First-principles data

DFT-PBEsol predicts that In3GaSbAs3 (Amm2) (remark: without LO-TO splitting) has a highest optical phonon frequency at Γ of 231 1/cm.